{"compound": "TaNbSi2C4", "space_group": "P3m1", "system": "-1.5% biaxial strain in the (10-10) plane", "method": "r2SCAN+rVV10", "density of states within about 0.2 eV of the Fermi level [states/eV per atom]": 0.330}
{"compound": "orthorhombic intermetallic IrRu₅", "space_group": "No. 65", "system": "at a pressure of 12 GPa", "method": "PBEsol", "density of states within about 0.2 eV of the Fermi level [states/eV per atom]": 0.925}
{"compound": "hexagonal palladium titanium nickel germanide PdTiNi₂Ge₂", "space_group": "No. 187", "system": "constrained to the PdCoNi₂Ge₂ lattice", "method": "MS-B86bl", "density of states within about 0.2 eV of the Fermi level [states/eV per atom]": 0.615}
{"compound": "NbFe2", "space_group": "Fd-3m", "system": "no spin", "method": "LAK", "density of states within about 0.2 eV of the Fermi level [states/eV per atom]": 1.430}